AgYS2 in R-3m
functional: r2SCAN
cell volume V (hexagonal axes, 12 atoms): 256.9 Å³

SiO in Pnma, no. 62
functional: r²SCAN+rVV10
unit cell volume: 124.8 Å³
number of atoms in the cell: 8
volume per atom: 15.60 Å³

Rh5NiAl6 in Immm
functional: HSE06
unit cell volume: 309.9 Å³
number of formula units Z: 2
volume per atom: 12.91 Å³

HfMnCsF7 in Amm2, no. 38
functional: r²SCAN+U
cell volume: 316.4 Å³
number of atoms in the cell: 20

Sn4AuNi in P4/mmm, no. 123
functional: PBEsol
conventional cell volume (Z = 1): 133.8 Å³

Sn9C in R3m, no. 160
functional: HSE06
cell volume V (hexagonal axes): 940.3 Å³
number of atoms in the cell: 30
volume per atom: 31.34 Å³

Co4OBr6 in F-43m, no. 216
functional: r²SCAN+U
unit cell volume (44 atoms): 1174 Å³

In2S5 in C2/c, no. 15
functional: r²SCAN+rVV10
conventional cell volume (Z = 12): 2008 Å³

Sr3La2Al2O11 in I4/mmm, no. 139
functional: r2SCAN
volume of the unit cell (Z = 2): 463.7 Å³
volume per atom: 12.88 Å³

In10SbP3As6 in P1, no. 1
functional: PET-MAD-S 1.6 (machine-learned potential)
cell volume: 563.1 Å³
number of formula units Z: 1
volume per atom: 28.16 Å³

GeSc2Te4 in I-4m2
functional: CHGNet 0.3.0 (machine-learned potential)
unit-cell volume (14 atoms): 407.9 Å³

Lu2Se3 in C2/c, no. 15
functional: HSE12
cell volume V (Z = 4): 546.5 Å³
volume per atom: 27.33 Å³